Computed values

| compound | space group | functional | result |
|---|---|---|---|
| SnCu | No. 191 | r2SCAN | unit cell volume (6 atoms) 114.9 Å³ |
| Li2MoBr6 | No. 148 | rVV10 | unit cell volume (hexagonal axes) 685.4 Å³; number of atoms in the cell 27; volume per atom 25.38 Å³ |
| K3Ag3AsP | No. 160 | r2SCAN | unit cell volume (hexagonal axes, Z = 3) 648.2 Å³; volume per atom 27.01 Å³ |
| Na2SnF6 | No. 162 | r2SCAN | unit cell volume (9 atoms) 121.1 Å³ |